Calculated properties

CoRu3Ga4 (P4/mmm) was studied in DFT-r2SCAN (remark: With all its spins parallel, the crystal lies 14 meV per spin above this order in r2SCAN, which is far less than in the model. So its spins don't follow the model, and none of these values can be relied on), where its mean sphere-integrated spin moment per Co atom equals 0.90 Bohr magnetons.
Within DFT-r2SCAN, AuCoTe4 (P2/m, monoclinic) is found to have a mean sphere-integrated spin moment per Co atom of 0.17 Bohr magnetons.
CsCoRu2O8 (R-3) was studied in DFT-r2SCAN, where its mean sphere-integrated spin moment per Co atom equals 2.46 Bohr magnetons.
NiCa2O4 (I4/mmm, tetragonal) was studied in DFT-r2SCAN, where its mean sphere-integrated spin moment per Ni atom equals 0.31 Bohr magnetons.
VRb2PoSe2 (C2/m, monoclinic) was studied in DFT-r2SCAN, where its mean sphere-integrated spin moment per V atom equals 0.53 Bohr magnetons.